Crystal, Space group, Case, Functional, Remark, Result
BSe, P63mc, -, optPBE-vdW, -, density of states within about 0.2 eV of the Fermi level 0.380 states/eV per atom; mean Fermi velocity 6.126 10⁵ m/s; energy relative to the R-3m structure 910.2 meV/atom
LaRuNiAs2(100), P4/nmm, 4.2 Å film, r2SCAN, -, density of states within about 0.2 eV of the Fermi level 0.880 states/eV per atom
Y3TiO, Pm-3m, on the lattice of Y3ZrO, MS-PBEl, -, density of states within about 0.2 eV of the Fermi level 0.890 states/eV per atom; spin polarisation near the Fermi level -19.06 %; largest spin moment on one atom 1.393 μB
W2Co2NiRh, C2, +0.8% biaxial strain in the (001) plane, optB88-vdW, -, density of states within about 0.2 eV of the Fermi level 1.029 states/eV per atom
Mn2CoAuSb2, P-4m2, -, mBEEF, -, density of states within about 0.2 eV of the Fermi level 0.383 states/eV per atom; spin polarisation near the Fermi level 38.88 %; largest spin moment on one atom 4.058 μB
Mn3Ge, Pm-3m, spins up-up-down, PBEsol, doubtful, density of states within about 0.2 eV of the Fermi level 0.877 states/eV per atom; energy relative to the parallel start -19.24 meV per Mn atom
HfPd5Al, P4/mmm, -, HSE12s, -, density of states within about 0.2 eV of the Fermi level 0.157 states/eV per atom
FeZn2, Cmcm, -, HSE06, -, density of states within about 0.2 eV of the Fermi level 0.305 states/eV per atom; spin polarisation near the Fermi level -15.68 %; largest spin moment on one atom 3.041 μB
ZnHg2SSe2, P3m1, at 3 GPa, HSE12s, -, density of states within about 0.2 eV of the Fermi level 0.274 states/eV per atom
SrAgO2, P4/mmm, -, HSE06, -, density of states within about 0.2 eV of the Fermi level 0.126 states/eV per atom; shear modulus (Hill average) 50.93 GPa; Young's modulus (Hill average) 131.0 GPa; elastic constant C11 267.5 GPa; elastic constant C12 114.8 GPa; elastic constant C13 24.36 GPa
Mo4Pd3Pt, Fmm2, -, PBEsol, -, density of states within about 0.2 eV of the Fermi level 0.824 states/eV per atom
SrSnP, P4/nmm, -, PBEsol, -, density of states within about 0.2 eV of the Fermi level 0.265 states/eV per atom